Simulation summary

At the r2SCAN level, the Pd₅GaP (101) surface (P4/mmm, No. 123) (outermost layer half a plane of Pd, subsurface Pd and Pd) shows a surface energy of 1.47 J/m2.
According to PBEsol, BaVNiSb2 (I-4m2) (remark: without LO-TO splitting) has a highest zone-center phonon of 275 cm-1.
According to revTPSS, CoNiAl₆ (P6̄m2, No. 187) has a density of states within about 0.4 eV of the Fermi level of 0.336 states/eV per atom.
At the MACE-MPA-0 (machine-learned potential) level, Rh₂ZnB₂ (I4/mmm, No. 139) (remark: doubtful: it relaxed to a cell whose proportions differ from the given one's by over 8%) shows a lowest optical phonon at the zone centre (negative if imaginary) of 117.6 cm⁻¹.